Computed values

Calculations on the (11-20) surface of SrSnF6 in P-31c (against: CdTe) with band alignment (HSE06, as a correction to r²SCAN+rVV10) (remark: about 0.5 eV more on a face of like energy) yield a HSE06 CBO vs. CdTe at the lowest-energy facet of 0.21 eV and a HSE06 min(CBO, VBO) vs. CdTe of 0.21 eV.